Simulation summary

* SnGe (space group P6$_{3}$mc): PET-OMat-S (machine-learned potential) unit cell volume 120.3 Å³, number of formula units Z 2
* Li$_{2}$MgNi$_{2}$O$_{5}$ (space group Cm): r2SCAN meta-GGA cell volume V 169.0 Å³, number of atoms in the cell 20, volume per atom 8.450 Å³
* bcc silver: r2SCAN meta-GGA volume of the unit cell (2 atoms) 34.95 Å³, volume per atom 17.47 Å³
* Fr$_{8}$Br$_{3}$Cl$_{5}$ (space group R$\bar{3}$m): r²SCAN+rVV10 unit-cell volume (hexagonal axes) 2222 Å³, number of formula units Z 3
* CoNi$_{3}$Si$_{4}$ (space group Pmc2$_{1}$): r2SCAN meta-GGA conventional cell volume (Z = 2) 188.7 Å³, volume per atom 11.79 Å³
* Pb$_{2}$SiGeO$_{6}$ (space group Fm$\bar{3}$m): MACE-MPA-0 (machine-learned potential) volume of the conventional unit cell 456.3 Å³, number of formula units Z 4
* rutile molybdenum dioxide (space group P4$_{2}$/mnm): SCAN unit-cell volume 68.46 Å³, number of atoms in the cell 6, volume per atom 11.41 Å³
* CSi$_{7}$ (space group P$\bar{4}$m2): DFT (PBEsol) cell volume V 138.1 Å³, number of formula units Z 1, volume per atom 17.26 Å³
* NaGeCl3 (space group R-3): r²SCAN+rVV10 unit cell volume (hexagonal axes, Z = 6) 776.7 Å³
* TaVAl (space group Imma): r2SCAN meta-GGA volume of the conventional unit cell (12 atoms) 185.2 Å³, volume per atom 15.43 Å³
* TaOTe (space group Pmn2$_{1}$): DFT (PBEsol) unit cell volume 105.9 Å³, number of formula units Z 2, volume per atom 17.65 Å³
* NaAu$_{3}$TiS$_{4}$ (space group P$\bar{4}$3m): PET-MAD-S 1.6 (machine-learned potential) unit-cell volume (Z = 1) 206.6 Å³, volume per atom 22.95 Å³